Computed values

vdW-DF-C09 run on AsGa6P4Sb [C222] finished: cell volume = 538.4 Å³, number of formula units Z = 2
r²SCAN run on BaBiF7Sn [P2_1/c] finished: cell volume = 666.8 Å³, number of formula units Z = 4